Ir$_2$PuSi$_2$ in P4/nmm was studied in PBEsol (remark: not the ground state), where its unit-cell volume (Z = 2) equals 164.5 Å³.
Within PBEsol, rock-salt ScN in Fm-3m is found to have a unit-cell volume (Z = 4) of 89.47 Å³ and a volume per atom of 11.18 Å³.
Within r²SCAN+rVV10, wurtz-stannite CdCu$_2$SiS$_4$ is found to have a unit-cell volume (16 atoms) of 302.1 Å³.
InNi$_2$Ge in P2$_1$/c was studied in r²SCAN, where its unit-cell volume (Z = 4) equals 236.8 Å³ and its volume per atom equals 14.80 Å³.
CuPd$_3$Mg$_4$ in C2/m was studied in PBEsol, where its unit-cell volume (16 atoms) equals 247.4 Å³ and its volume per atom equals 15.46 Å³.
Within PBE, scandium tantalate (ScTaO$_4$) in Cmmm is found to have a unit-cell volume of 146.3 Å³ and a number of atoms in the cell of 12.
Within PBEsol, BeCd4Se3Te2 in Imm2 is found to have a unit-cell volume (Z = 2) of 557.8 Å³.
Within PBEsol, SrSbAs in Cmcm is found to have a unit-cell volume (Z = 4) of 334.6 Å³ and a volume per atom of 27.89 Å³.
Within SevenNet-l3i5 (machine-learned potential), cubic VSrO$_3$ in Pm$\bar{3}$m is found to have a unit-cell volume of 59.58 Å³ and a number of atoms in the cell of 5.
Li2PbO2 in Pmn21 was studied in r²SCAN, where its unit-cell volume (20 atoms) equals 279.8 Å³ and its volume per atom equals 13.99 Å³.
WC-type MoN in P-6m2 was studied in PBE, where its unit-cell volume equals 20.47 Å³, its number of atoms in the cell equals 2 and its volume per atom equals 10.24 Å³.
Within sX-LDA, NaCsTeSe in P3m1 is found to have a unit-cell volume of 149.4 Å³, a number of atoms in the cell of 4 and a volume per atom of 37.34 Å³.
PtZrBa$_2$O$_6$ in Fm$\bar{3}$m was studied in LDA, where its unit-cell volume equals 529.5 Å³ and its number of atoms in the cell equals 40.
Within r²SCAN+SOC, Bi$_2$GaAu$_3$ in I4/mmm is found to have a unit-cell volume (12 atoms) of 285.1 Å³.
Within r²SCAN+rVV10, Hf4Nb4ZnIn in Cmmm is found to have a unit-cell volume of 387.4 Å³, a number of formula units Z of 2 and a volume per atom of 19.37 Å³.
Pb$_5$Ca in P$\bar{3}$m1 was studied in r²SCAN, where its unit-cell volume equals 363.6 Å³ and its number of atoms in the cell equals 12.